## Lu4P3Bi in Pm-3m
PBEsol results
unit cell volume (Z = 1): 180.0 Å³

## InCu3Ba in I4mm
LDA results
unit cell volume: 198.4 Å³
number of atoms in the cell: 10
volume per atom: 19.84 Å³

## V5Zr in P2/m
r2SCAN results
unit cell volume (6 atoms): 89.04 Å³

## InNaO2 in R-3m
r2SCAN+rVV10 results
unit cell volume (hexagonal axes, Z = 3): 146.3 Å³

## ordered Ge0.75Si0.25 in C2/m
GFN1-xTB (tight binding) results
unit cell volume (16 atoms): 379.0 Å³

## PbSr4TeSe4 in I4/m
r2SCAN results
unit cell volume: 638.5 Å³
number of formula units Z: 2
volume per atom: 31.93 Å³

## Ta2CuC in P63/mmc
PBEsol results
unit cell volume (8 atoms): 108.3 Å³

## PbMgCs2S4 in I-42m
r2SCAN results
unit cell volume: 492.8 Å³
number of atoms in the cell: 16
volume per atom: 30.80 Å³

## C10H2F4O2Se in P-1
r2SCAN+D3(BJ) results
unit cell volume: 448.9 Å³
number of formula units Z: 2

## SnGeSi2O8 in P1
MACE-MPA-0 (machine-learned potential) results
unit cell volume: 212.4 Å³
number of formula units Z: 1

## In2SrBaSe5 in Cmc21
r2SCAN results
unit cell volume (Z = 4): 1125 Å³

## TaTl3S4 in I-43m
HSE06 results
unit cell volume (16 atoms): 475.4 Å³

## Ta3NbW4 in Cmmm
r2SCAN results
unit cell volume (16 atoms): 268.6 Å³
volume per atom: 16.79 Å³

## LaAl3O6 in C2/c
HSE06 results
unit cell volume (40 atoms): 522.9 Å³

## RuMo in P4/mmm
PW91 results
unit cell volume: 29.63 Å³
number of formula units Z: 1

## Ga2In2AsP3 in C2
LDA results
unit cell volume: 364.3 Å³
number of formula units Z: 2
volume per atom: 22.77 Å³

## Pb3Sr7N2 in Cmmm
r2SCAN results
unit cell volume (Z = 2): 710.6 Å³

## ThSc2Rb3Te6 in C2/m
r2SCAN+rVV10 results
unit cell volume (24 atoms): 843.6 Å³

## Mg3Rb2F8 in C2/m
r2SCAN results
unit cell volume (26 atoms): 407.9 Å³
volume per atom: 15.69 Å³

## Tl3Zr5 in I4/mcm
r2SCAN results
unit cell volume (Z = 4): 736.6 Å³

## Si2SSe3 in Cm
HSE06+D3 results
unit cell volume: 349.3 Å³
number of formula units Z: 2

## ordered Hf0.4Zr0.6O2 in R-3m
RPBE results
unit cell volume (hexagonal axes): 510.4 Å³
number of atoms in the cell: 45
volume per atom: 11.34 Å³

## InAl2P3 in Cc
r2SCAN results
unit cell volume: 529.0 Å³
number of formula units Z: 4

## In2ZnS4 in I-4
PBEsol results
unit cell volume: 326.3 Å³
number of formula units Z: 2